| formula | symmetry | method | isochoric heat capacity (50 K) [J/(mol K)] | isochoric heat capacity (100 K) [J/(mol K)] | isochoric heat capacity (200 K) [J/(mol K)] | isochoric heat capacity (298 K) [J/(mol K)] | isochoric heat capacity (600 K) [J/(mol K)] | isochoric heat capacity (1000 K) [J/(mol K)] |
|---|---|---|---|---|---|---|---|---|
| Tl2TeI6 | P21/c | r2SCAN+rVV10 | 164.7 | 204.3 | 218.7 | 222.3 | 224.1 | 224.1 |
| Fe8MnZn3O16 | P-4m2 | r2SCAN+U | 56 | 196 | 426 | 543 | 652 | 680 |
| C6H4MoN6O8Zn2 | I-42m | r2SCAN+rVV10 | 94 | 176 | 273 | 348 | 500 | 583 |
| Ta3B4 | Immm | r2SCAN | 16.1 | 49.7 | 92.4 | 122.5 | 157.5 | 168.0 |
| CuScSi | P-62m | r2SCAN | 12.0 | 36.3 | 59.7 | 67.2 | 72.9 | 74.1 |
| MgSrTe2 | R-3m | r2SCAN+rVV10 | 47.6 | 79.2 | 93.6 | 96.8 | 99.2 | 99.6 |
| PuCs2O2Cl4 | C2/m | r2SCAN+rVV10 | 99.9 | 153.9 | 189.9 | 203.4 | 216.9 | 221.4 |
| YBiNi2O6 | R3 | r2SCAN+U | 27 | 79 | 159 | 199 | 235 | 244 |
| NbS3-HP | - | r2SCAN+rVV10 | 12.4 | 39.6 | 74.0 | 86.4 | 96.0 | 98.4 |
| HfMnCuS4 | Imma | r2SCAN | 42.7 | 95.2 | 144.2 | 159.6 | 170.8 | 172.9 |
| YRh2B2C | I4/mmm | r2SCAN | 23.4 | 56.4 | 96.6 | 116.4 | 137.4 | 144.6 |
| ZrCoBr6 | C2/c | r2SCAN+U+rVV10 | 92.8 | 152.0 | 184.8 | 192.8 | 197.6 | 199.2 |
| BaThP2O8 | C2/c | r2SCAN | 47 | 98 | 163 | 204 | 262 | 284 |
| kyanite-type Al2GeO5 | P-1 | r2SCAN | 6.4 | 31.2 | 90.4 | 129.6 | 176.0 | 190.4 |
| SnRhSbO6 | P42nm | r2SCAN | 16.2 | 58.5 | 123.3 | 161.1 | 204.3 | 216.9 |
| Ba5Nd8Mn4O21 | I4/m | r2SCAN+U | 198 | 433 | 707 | 817 | 912 | 935 |